Task: estimate the r2SCAN+rVV10 result for CsCd4P3 (P4/mmm) (at 300 K).
Answer: cubic force at classical thermal amplitudes (% of harmonic) 26, four-phonon share of heat-carrying phonon scattering in per cent 17 and Wigner coherence term as a percentage of total κ$_L$ 8

Q: What does r²SCAN give for filled skutterudite ThFe$_4$P$_{12}$ (calculated at 300 K)?
A: The cubic force at classical thermal amplitudes (% of harmonic) is 11 and the Wigner coherence term as a percentage of total κ$_L$ is 2.